First-principles data

Formula  Space group  Theory  Elastic stiffness constant C13 [GPa]  Elastic stiffness constant C33 [GPa]  Elastic stiffness constant C44 [GPa]  ν (Hill average)  Longitudinal wave velocity of the polycrystalline aggregate [km s⁻¹]  Aggregate shear-wave velocity VS [km s⁻¹]
rhombohedral InScTe₂  R3̄m  DFT-r2SCAN  21.23  55.31  28.78  0.227  3.402  2.022